1. InIrS (Pmn2₁): r2SCAN energy above hull 42 meV/atom, cohesive energy 4.59 eV/atom, density 10.17 g/cm³, formation energy with spin-orbit coupling -0.418 eV/atom
2. ordered NiTe₁.₅Se₀.₅ (C2/m): r2SCAN+rVV10 electrons per atom (filled shells, Se 4p) 4.5, band centre from the Fermi level (filled shells, Se 4p) -3.66 eV
3. V₃OF₁₁ (P-1): r2SCAN+U+rVV10 magnetic moment 0.1 μB/atom
4. Ba₂CuGa₇ (P-4m2): r2SCAN plasma frequency 3.89 eV, rms Fermi velocity 6.33 ×10⁵ m/s, resistivity times mean free path 21.7 ×10⁻¹⁶ Ω m², lowest plasma frequency 2.88 eV, highest plasma frequency 4.31 eV, resistivity times mean free path along best axis 17.7 ×10⁻¹⁶ Ω m²
5. Sr₂CaTi₃O₉ (P4/mmm): r2SCAN field gradient Vzz (Sr) 0.197 ×10²¹ V/m², field gradient's asymmetry (Sr) 0.00, quadrupole coupling size (Sr) 1.45 MHz, highest NQR line (Sr) 0.242 MHz, field gradient Vzz (Ca) -0.147 ×10²¹ V/m², field gradient's asymmetry (Ca) 0.00
6. NbCo₅ (F-43m), at 6 GPa: PBEsol magnetic moment 0.8 μB/atom
7. CuAu-type NbIr(101)/hexagonal Mg(0001) stack: r2SCAN+rVV10 work of separation 2.48 J/m², shortest distance across 2.57 Å, contact potential 0.503 eV
8. MnTaWO₆ (P4₂nm): HSE06 electronic permittivity 5.38, refractive index 2.32, birefringence 0.021, reflectance below the gap 0.158, electronic polarisability 14.9 Å³ per formula unit